Simulation summary

β-gallium oxide, Zn_Ga–Mg_Ga complex by hybrid DFT (HSE06) (remark: the host may rearrange around Mg_Ga–Zn_Ga(+1)) → defect magnetic moment μ in the q = +1 state 1 μB
cesium orthoborate (Cs3BO3) (space group P63/m, #176) by DFT (r2SCAN) → mean atomic volume 30 Å³/atom
Ba3Ca2Mg2Au4 (space group P-3m1) by DFT (r2SCAN) → ħω_p (intraband, unscreened) 3.01 eV, lowest of the three principal unscreened plasma energies 2.49 eV, energy of the lowest plasmon mode 3.72 eV, extent of the optically clear region above the plasmon energy 0.28 eV, −ε1/ε2 at 633 nm 1.1, opaque-surface solar absorptance α_sol 32 %
C7H11N3O5 (space group P21) by r2SCAN+rVV10 → rigidity modulus 6.0 GPa, Young's modulus 16.1 GPa, Poisson's coefficient ν 0.34, ρ 1.67 g/cm3, hydrostatic bulk modulus 15.5 GPa, universal elastic anisotropy index 2.7
Tl4GeS4 (space group Cc) by r2SCAN+rVV10 and r2SCAN → main Raman peak position 346 1/cm, area fraction of the most intense Raman line in per cent 18, Raman scattering efficiency S of the strongest mode 2100 ×10⁻⁹ per cm per sr, sum of the scattering efficiencies of all Raman lines 12000 ×10⁻⁹ per cm per sr, average electronic dielectric constant 7.69
α-Mg4B2S6O25 by DFT (r2SCAN) → root-mean-square displacement of Mg along one axis at 0 K 0.052 Å, root-mean-square displacement of B along one axis at 0 K 0.052 Å, root-mean-square displacement of S along one axis at 0 K 0.040 Å, root-mean-square displacement of O along one axis at 0 K 0.060 Å
lanthanum sulfate (La2(SO4)3) (space group R-3c, #167) by hybrid DFT (HSE06) → calculated minimum direct band gap 7.46 eV, calculated SOC-corrected band gap 7.39 eV
cesium uranyl bromide (Cs2UO2Br4) (space group C2/m, #12) by HSE06+BSE (remark: doubtful) → binding energy of the lowest zero-momentum exciton 1.917 eV, energy of the lowest optically active exciton 2.150 eV